Computed values

K3AsS3 (space group P213, No. 198) was studied in r²SCAN+rVV10, where its average Bader volume of K equals 21.7 Å3, its average Bader volume of As equals 25.6 Å3 and its average Bader volume of S equals 36.7 Å3.

Within DFT-r2SCAN, a (10-12) slab of Zr2N2Se (space group P63/mmc, No. 194) (Zr termination above N) is found to have a surface energy γ of 1.6 J/m².

Within r²SCAN+rVV10, Ba6PdSe5 (space group C2/m, No. 12) (for T = 600 K) is found to have a phonon thermal conductivity of 2.2 W/mK, a kL (no isotope scattering) of 2.2 W/mK, a lattice thermal conductivity at a grain size of 100 nm of 1.7 W/mK, a phonon thermal diffusivity Dph of 1.9 mm²/s, a CV of 1.15 MJ/(m³ K) and a mode-heat-capacity-weighted average anharmonic linewidth as a percentage of frequency of 2.7.

Within r²SCAN+rVV10, non-crystalline (Ta2O5)0.432(Al2O3)0.263(ZrO2)0.305 (remark: a learned potential made the glass; this method failed its lab check; its conductivities tend to be low) is found to have a κAF(100 K) of 0.361 W/mK, a κAF(150 K) of 0.506 W/mK, a κAF(200 K) of 0.615 W/mK, a κAF(250 K) of 0.696 W/mK, a κAF(400 K) of 0.838 W/mK and a κAF(500 K) of 0.885 W/mK.

Within DFT-r2SCAN, a (0001) slab of Ti3Nb2Al2 (space group R-3m, No. 166) (6.7 Å thin film) is found to have a surface energy γ of 2.4 J/m².

Within DFT-r2SCAN, Pt5Zn (space group C2/m, No. 12) is found to have a 450 nm reflectance of 65 %, a 550 nm reflectance of 70 %, a 633 nm reflectance of 74 % and a 650 nm reflectance of 74 %.

Within DFT-r2SCAN, a (001) slab of Rb2CrO4 (space group Pnma, No. 62) (spin-restricted) is found to have a valence band maximum below the vacuum level of 5.5 eV.

Ba3Bi2O6 (space group I4/mmm) was studied in HSE06+SOC, where its undoped conductivity σ divided by scattering time τ at 600 K equals 0.00084 ×10¹⁸ per Ω m s and its undoped conductivity σ divided by scattering time τ at 900 K equals 0.032 ×10¹⁸ per Ω m s.